Compound  Symmetry  System  Method  Remark  Result
HgCd3Te4  I-42m  interstitial H, in the growth that favours it most  r2SCAN+rVV10 with HSE06 band edges  -  defect formation energy with E_F halfway between the VBM and CBM 1.70 eV
ScRhSi2  Pnma, No. 62  hole carriers  r2SCAN + spin-orbit coupling  The undoped crystal's own electrons and holes change the coefficient by 10 μV/K or more up to 10²¹ per cm³ at 300 K, up to 10²¹ at 600 K and up to 10²¹ at 900 K, and the second set's often at heavier doping and lower temperature too. Those values hang on the overlap, and on giving electrons and holes the same relaxation time. HSE06 gives these bands no gap  300 K Seebeck coefficient when doped to 1e+18 carriers per cubic centimeter 2 μV K⁻¹; 300 K Seebeck coefficient when doped to 1e+19 carriers per cubic centimeter 2 μV K⁻¹; 300 K Seebeck coefficient when doped to 1e+20 carriers per cubic centimeter 1 μV K⁻¹; 300 K Seebeck coefficient when doped to 1e+21 carriers per cubic centimeter 1 μV K⁻¹
Sr4ZnAu  P4/mmm, No. 123  -  PBEsol  -  bulk modulus K 22 GPa
Nb2Ni2Ru  P4/mbm, No. 127  -  r²SCAN  -  worst-axis resistivity scaling figure of merit ρ_0 × λ 18.8 ×10⁻¹⁶ Ω m²
L12 Fe3Ge  -  -  r²SCAN  -  rigidity modulus 74 GPa; E-modulus 194 GPa
HgGeSe  Pmn21, No. 31  -  r2SCAN and r2SCAN+rVV10  signs depend on the cell's orientation  electro-optic tensor element r33 8.35 pm/V; electro-optic tensor element r13 2.70 pm/V; electro-optic tensor element r23 0.66 pm/V; electro-optic tensor element r42 0.26 pm/V; electro-optic tensor element r51 -0.09 pm/V
C14H12Cl2N2  P21/c, No. 14  -  r2SCAN+rVV10  -  electron effective mass m* 6.50 m_e
HfZrCO  R3m, No. 160  -  r²SCAN  -  magnitude of the Zr quadrupole coupling constant 8.65 MHz; highest Zr NQR frequency 2.59 MHz; main component V_zz of the EFG tensor at C 0.51 ×10²¹ V/m²; C quadrupolar asymmetry parameter η_Q 0.00; main component V_zz of the EFG tensor at O -0.95 ×10²¹ V/m²; O quadrupolar asymmetry parameter η_Q 0.00
DyCuSn  P63mc, No. 186  hole carriers  r2SCAN + spin-orbit coupling  The undoped crystal's own electrons and holes change the coefficient by 10 μV/K or more up to 10²⁰ per cm³ at 300 K, up to 10²⁰ at 600 K and up to 10²¹ at 900 K, and the second set's often at heavier doping and lower temperature too. Those values, of which some even have their sign reversed, hang on the overlap, and on giving electrons and holes the same relaxation time. r2SCAN can close a real gap. In the DFT code and without spin-orbit coupling, HSE06 gives these bands no gap  600 K Seebeck coefficient when doped to 1e+18 carriers per cubic centimeter -24 μV K⁻¹; 600 K Seebeck coefficient when doped to 1e+19 carriers per cubic centimeter -24 μV K⁻¹; 600 K Seebeck coefficient when doped to 1e+20 carriers per cubic centimeter -23 μV K⁻¹; 600 K Seebeck coefficient when doped to 1e+21 carriers per cubic centimeter 7 μV K⁻¹
ordered Si0.5Sn0.5  P63mc, No. 186  -  rMGGAC  doubtful: the run may have ended in a false, metastable or unconverged electronic or spin state  theoretical band gap E_g 1.09 eV
CaTiN2  Pmmn, No. 59  -  HLE17  -  theoretical band gap E_g 0.98 eV
AgBiF4  I41/amd, No. 141  +2.4% biaxial strain in the (001) plane  r²SCAN  -  lowest q = 0 optical phonon frequency ν_opt (minus sign if imaginary) 34.68 1/cm
CeHoH2I4  P-6m2, No. 187  -  r2SCAN+rVV10  -  N_v at 300 K 7.8e+20 cm^-3; ΔE to next VB (same spin) 1.30 eV; absolute energy difference between the majority- and minority-spin VBMs 1.31 eV
Ti2ZnIn  I4/mmm, No. 139  -  r²SCAN  -  Ti 3d electron count per atom (filled states) 3.0; occupied Ti 3d band centre relative to E_F -1.55 eV; Zn 3d electron count per atom (filled states) 9.9; occupied Zn 3d band centre relative to E_F -7.32 eV; In 5s electron count per atom (filled states) 1.3; occupied In 5s band centre relative to E_F -6.38 eV
BaRh2Ge2  I4/mmm, No. 139  -  r²SCAN  -  first-neighbor distance r(Rh–Ge) 2.43 angstrom; first-neighbor distance r(Ba–Ge) 3.47 angstrom
indium zinc oxide glass (In0.73Zn0.27O1.365)  -  -  r2SCAN+rVV10  a learned potential made the glass; this method failed its lab check; its conductivities tend to be low  κ_AF at 300 K 0.786 W/m-K; α(300 K) 0.312 mm²/s